Computed values

Formula; Space group; experimental value; Method; Remark; Formation energy from the elements [eV per atom]
lithium cerium germanide LiCeGe2; Pnma, No. 62; -; r2SCAN; -; -0.73
Na-Au-Ga compound NaAuGa3; I4mm, No. 107; -; r2SCAN+rVV10; -; -0.23
iron oxide Fe9O10; P-1, No. 2; -; r2SCAN+U+rVV10; -; -1.48
MgPb4S5; R3m; -; mBEEF; -; -0.64
famatinite-type Cu3AsSe4; -; formation enthalpy -157.2 kJ/mol (298 K, EMF); r2SCAN+rVV10; -; -0.18
Nb2Fe2BiSb; Pm; -; r2SCAN; -; -0.04
SrCuP; P63/mmc; -; r2SCAN; -; -0.96
BaSr5SSe3Te2; Cm; -; vdW-DF-C09; doubtful: it includes the strain energy of another functional's geometry; -2.17
Hf-Au compound HfAu; P4/nmm, No. 129; -; RPBE; -; -0.53
RbY(TeO3)2; Pnma, No. 62; -; r2SCAN; -; -2.04
Ti-Ni-Pt-Ga compound TiNiPt2Ga2; Amm2, No. 38; -; r2SCAN+rVV10; doubtful: it includes the strain energy of another functional's geometry; -0.60
K-Ba-Hg compound KBaHg6; P-6m2, No. 187; -; r2SCAN; -; -0.37
Mn-Ni-Ga compound Mn3Ni9Ga4; P4/mmm, No. 123; -; r2SCAN; -; -0.35
CrB-type YGe; Cmcm; -; r2SCAN; -; -0.98
calcium copper zinc arsenide Ca2Cu3ZnAs4; P-4m2, No. 115; -; r2SCAN; -; -0.59
sodium erbium bromide Na3ErBr6; P21/c, No. 14; -; r2SCAN+rVV10; -; -1.92
Ba2La2NiAs4; P21/c; -; r2SCAN; -; -1.33
Ba16Hf7GeO32; P4/mmm; -; r2SCAN; -; -3.31
Sr-Pt-Zn-Al compound Sr2Pt3ZnAl4; P-4m2, No. 115; -; r2SCAN; -; -0.88
TaGa2Al; I-4m2; -; r2SCAN; -; -0.29
La-Pd-Au compound LaPdAu2; R3m, No. 160; -; AM05; -; -0.59
AgBS2; C2/c, No. 15; -; LAK; doubtful: it includes the strain energy of another functional's geometry; -0.41
Zr-Mn-Zn compound Zr2MnZn; P4/mmm, No. 123; -; r2SCAN; -; -0.15
Sc2InBN4; Pm, No. 6; -; HSE06; -; -0.85
Cu2InAlSe4; I-42m; -; r2SCAN; -; -0.65
NaCaTi2W2Co4GeAs5; Pm, No. 6; -; r2SCAN; -; -0.54
barium lead plutonium oxide Ba2PbPuO6; Fm-3m, No. 225; -; r2SCAN; -; -2.61
La-Rh-Au-Sn compound La2Rh3AuSn4; P-4m2, No. 115; -; r2SCAN; -; -0.76
EuAl2As2O7; R32, No. 155; -; r2SCAN; -; -2.50
Mn2In2O7; Fd-3m; -; r2SCAN; -; -1.95
Al-La-Zn-In compound AlLaZnIn2; I-4m2, No. 119; -; PET-MAD-S 1.6 (machine-learned potential); -; -0.40
zirconium titanium nitride ZrTi5N6; C2/m, No. 12; -; r2SCAN; -; -1.91